| Crystal | Symmetry | Functional | DOS at the Fermi level [per eV per atom] |
|---|---|---|---|
| Ni₂AsP | No. 14 | r²SCAN | 0.36 |
| BaCaAu₂ | No. 38 | r²SCAN | 0.65 |
| Cu₃MgFe₂O₈ | No. 166 | r2SCAN+U | 0.24 |
| ScIn | No. 123 | r²SCAN | 0.54 |